Calculated properties

Q: What does r²SCAN give for tetragonal SnPt4La2Ge3 (P-4m2)?
A: The formation energy is -1.0 eV per atom.

Q: What does HISS give for rhombohedral Ni9TiZrY (R3m) (ε_biax = -2% in the (0001) plane)?
A: The average DOS within approximately ±0.4 eV of the Fermi level is 0.552 states/eV per atom.

Task: estimate the r²SCAN result for monoclinic Au3Ra4 (C2/m).
Answer: ħω_p 2.50 eV, Fermi-surface rms average of vF 4.40 ×10⁵ m/s, interconnect figure of merit ρλ 36.0 ×10⁻¹⁶ Ω m², lowest free-carrier plasma energy 2.15 eV, max. plasma freq. 2.75 eV and resistivity scaling figure of merit ρλ for the best axis 30.6 ×10⁻¹⁶ Ω m²

Task: estimate the r²SCAN + SOC result for orthorhombic C4H16Cl6N2Sn (Pnnm).
Answer: r2SCAN Eg w/ SOC 3.41 eV